According to PET-OMAD-S (machine-learned potential), orthorhombic LaPtGe2(001) surface (Cmcm) (film thickness 11.0 Å) has a surface energy σ of 0.90 J m-2.

According to DFT (r2SCAN), rhombohedral Ba3WO6(21-34) surface (R-3) (outermost layer Ba, subsurface Ba2O6) has a surface energy σ of 0.57 J m-2.

According to DFT (r2SCAN), orthorhombic ZrMoSi(001) surface (Pnma) (outermost layer Zr, subsurface Si) has a surface energy σ of 2.53 J m-2.

According to r²SCAN+rVV10, trigonal Ge3Te2Se(10-10) surface (P-3m1) has a surface energy σ of 0.40 J m-2.

According to hybrid DFT (HSE06), the (110) surface of ZrTiPdIn (P4mm) (8.5 Å film) (remark: doubtful: it includes the strain energy of another functional's geometry) has a surface energy σ of 1.40 J m-2.

At the hybrid DFT (HSE06) level, cubic Ca2Rh6B(111) surface (Fm-3m) (film thickness 4.7 Å) (remark: doubtful: it includes the strain energy of another functional's geometry) shows a surface energy σ of 1.53 J m-2.

According to MS-B86bl, tetragonal MgIrZn(110) surface (I4mm) (film thickness 17.8 Å) (remark: doubtful: it includes the strain energy of another functional's geometry) has a surface energy σ of 1.54 J m-2.

At the DFT (r2SCAN) level, tetragonal ScV2Ga4(112) surface (I4/mmm) shows a surface energy σ of 1.62 J m-2.

According to DFT (r2SCAN), tetragonal KAg9Al2(321) surface (I4_1/amd) has a surface energy σ of 0.82 J m-2.

According to DFT (r2SCAN), orthorhombic TaH(111) surface (Cccm) (outermost layer H, subsurface 2 Ta) has a surface energy σ of 1.62 J m-2.

At the DFT (r2SCAN) level, tetragonal BaIrSi3(001) surface (I4mm) shows a surface energy σ of 1.08 J m-2.

At the r²SCAN+rVV10 level, monoclinic Cu2SiTe3(100) surface (Cc) (remark: may be polar) shows a surface energy σ of 0.52 J m-2.